{"formula": "Ti3B4", "sg": "Immm", "xc": "PBEsol, quasi-harmonic to first order", "PBEsol coefficient of linear thermal expansion (CLTE) at 300 K, averaged over the three axes [×10⁻⁶ K⁻¹]": 5.4, "average linear thermal expansion coefficient from 300 to 1000 K calculated with PBEsol [×10⁻⁶ K⁻¹]": 7.2, "mode-averaged Grüneisen parameter at 300 K calculated with the PBEsol functional": 1.30}
{"formula": "YTh2S", "sg": "R3m", "xc": "PBEsol, quasi-harmonic to first order", "PBEsol coefficient of linear thermal expansion (CLTE) at 300 K, averaged over the three axes [×10⁻⁶ K⁻¹]": 10.3, "average linear thermal expansion coefficient from 300 to 1000 K calculated with PBEsol [×10⁻⁶ K⁻¹]": 11.2, "mode-averaged Grüneisen parameter at 300 K calculated with the PBEsol functional": 1.24}
{"formula": "hexagonal LiNbB4", "sg": "P6/mmm", "xc": "PBEsol, quasi-harmonic to first order", "PBEsol coefficient of linear thermal expansion (CLTE) at 300 K, averaged over the three axes [×10⁻⁶ K⁻¹]": 8.9, "average linear thermal expansion coefficient from 300 to 1000 K calculated with PBEsol [×10⁻⁶ K⁻¹]": 11.2, "mode-averaged Grüneisen parameter at 300 K calculated with the PBEsol functional": 1.20, "a-axis thermal expansion coefficient at 300 K (PBEsol) [×10⁻⁶ K⁻¹]": 4.7, "PBEsol linear thermal expansion coefficient along the b axis at 300 K [×10⁻⁶ K⁻¹]": 4.7, "PBEsol thermal expansion coefficient of lattice parameter c at T = 300 K [×10⁻⁶ K⁻¹]": 17.3}
{"formula": "cubic BaPd4Ge12", "sg": "Im-3", "xc": "PBEsol, quasi-harmonic to first order", "PBEsol coefficient of linear thermal expansion (CLTE) at 300 K, averaged over the three axes [×10⁻⁶ K⁻¹]": 10.4, "average linear thermal expansion coefficient from 300 to 1000 K calculated with PBEsol [×10⁻⁶ K⁻¹]": 10.9, "mode-averaged Grüneisen parameter at 300 K calculated with the PBEsol functional": 1.44, "αV BT (300 K, PBEsol) [MPa/K]": 3.01}
{"formula": "orthorhombic Sc2BN", "sg": "Cmcm", "xc": "PBEsol, quasi-harmonic to first order", "PBEsol coefficient of linear thermal expansion (CLTE) at 300 K, averaged over the three axes [×10⁻⁶ K⁻¹]": 7.3, "average linear thermal expansion coefficient from 300 to 1000 K calculated with PBEsol [×10⁻⁶ K⁻¹]": 8.8, "mode-averaged Grüneisen parameter at 300 K calculated with the PBEsol functional": 1.35}
{"formula": "orthorhombic LaRuB4", "sg": "Cmmm", "xc": "PBEsol, quasi-harmonic to first order", "PBEsol coefficient of linear thermal expansion (CLTE) at 300 K, averaged over the three axes [×10⁻⁶ K⁻¹]": 6.0, "average linear thermal expansion coefficient from 300 to 1000 K calculated with PBEsol [×10⁻⁶ K⁻¹]": 7.6, "mode-averaged Grüneisen parameter at 300 K calculated with the PBEsol functional": 1.42, "αV BT (300 K, PBEsol) [MPa/K]": 3.74}
{"formula": "tetragonal TbNi2Ge2", "sg": "I4/mmm", "xc": "PBEsol, quasi-harmonic to first order", "PBEsol coefficient of linear thermal expansion (CLTE) at 300 K, averaged over the three axes [×10⁻⁶ K⁻¹]": 11.6, "average linear thermal expansion coefficient from 300 to 1000 K calculated with PBEsol [×10⁻⁶ K⁻¹]": 12.2, "mode-averaged Grüneisen parameter at 300 K calculated with the PBEsol functional": 1.80, "αV BT (300 K, PBEsol) [MPa/K]": 4.54}
{"formula": "hexagonal Zr2SnB2", "sg": "P-6m2", "xc": "PBEsol, quasi-harmonic to first order", "PBEsol coefficient of linear thermal expansion (CLTE) at 300 K, averaged over the three axes [×10⁻⁶ K⁻¹]": 6.8, "average linear thermal expansion coefficient from 300 to 1000 K calculated with PBEsol [×10⁻⁶ K⁻¹]": 7.9, "mode-averaged Grüneisen parameter at 300 K calculated with the PBEsol functional": 1.45, "αV BT (300 K, PBEsol) [MPa/K]": 3.17}